nantokite (cuprous chloride) by rev-vdW-DF2 => cell volume V 156.9 Å³, number of formula units Z 4
hexagonal boron antimonide (space group P63/mmc) by DFT (LDA) => unit cell volume 89.70 Å³, number of atoms in the cell 4, volume per atom 22.42 Å³
rock-salt strontium selenide (space group Fm-3m) by PET-OMAD-S (machine-learned potential) => cell volume V 238.0 Å³, number of formula units Z 4, volume per atom 29.75 Å³
rhombohedral Na4BaAs2 (space group R-3m) by SevenNet-0 (machine-learned potential) => unit cell volume (hexagonal axes, Z = 3) 588.7 Å³